Simulation summary

Crystal  Symmetry  Theory  Remark  Result
TiMo5  No. 65  DFT (PBEsol)  -  cell volume (12 atoms) 183.4 Å³
rock-salt lead(II) selenide  -  r2SCAN+rVV10  -  cell volume 231.4 Å³; number of formula units Z 4; volume per atom 28.93 Å³
CeNiIn4  Cmcm  r2SCAN meta-GGA  -  cell volume 542.9 Å³; number of atoms in the cell 24
Sb2AlP2As  No. 156  optB88-vdW  doubtful: it relaxed to a cell whose proportions differ from the given one's by over 8%  cell volume (6 atoms) 180.3 Å³
SnSiC2  No. 115  optB88-vdW  -  cell volume 53.02 Å³; number of formula units Z 1; volume per atom 13.26 Å³
W2ReS4Se2  No. 8  vdW-DF2  -  cell volume (Z = 2) 385.5 Å³
BaCu2Te2  No. 62  MACE-MPA-0 (machine-learned potential)  -  cell volume 530.7 Å³; number of formula units Z 4
Ti2At3Cl3  P-62m  r2SCAN+rVV10  -  cell volume 270.4 Å³; number of formula units Z 1
GaAlPSb  R3m  DFT (PBE)  -  cell volume (hexagonal axes) 305.5 Å³; number of formula units Z 3
Ta2Si3C5  P3m1  HSE06 hybrid DFT  -  cell volume 118.4 Å³; number of formula units Z 1
TaNb4CN4  No. 156  DFT (PBE)  -  cell volume (Z = 1) 110.5 Å³; volume per atom 11.05 Å³
rock-salt nickel monoxide  -  rigid-ion Morse (force field)  -  cell volume (8 atoms) 73.54 Å³
gallium(III) arsenide  No. 194  PBE+D3  -  cell volume (4 atoms) 77.18 Å³; volume per atom 19.30 Å³
Fe2PtPd  No. 63  SevenNet-0 (machine-learned potential)  -  cell volume (Z = 4) 221.0 Å³; volume per atom 13.81 Å³
Cd2Fe3Si  No. 166  vdW-DF-cx  -  cell volume (hexagonal axes) 250.1 Å³; number of atoms in the cell 18
ZnGa4Sn  No. 12  r2SCAN meta-GGA  -  cell volume 479.3 Å³; number of atoms in the cell 24
TiCrN2  P4/mmm  DFT (PBE)  -  cell volume 37.04 Å³; number of atoms in the cell 4; volume per atom 9.259 Å³
HgSnS3  No. 11  HSE06+D3  -  cell volume (Z = 2) 227.2 Å³
Rb(H2SeO3)(HSeO3)  P212121  r2SCAN0  -  cell volume 658.6 Å³; number of atoms in the cell 48; volume per atom 13.72 Å³
LuAlF6  No. 132  r2SCAN meta-GGA  -  cell volume 174.4 Å³; number of atoms in the cell 16
BeAl2SiO6  No. 137  r2SCAN meta-GGA  -  cell volume 339.6 Å³; number of formula units Z 4; volume per atom 8.490 Å³
YMn9Fe3  No. 12  r2SCAN meta-GGA  -  cell volume (Z = 2) 378.6 Å³
AlSc2N3  I4/mmm  DFT (PBE)  -  cell volume 128.1 Å³; number of atoms in the cell 12
Al4PSb2As  No. 6  DFT (PBE)  -  cell volume 206.7 Å³; number of formula units Z 1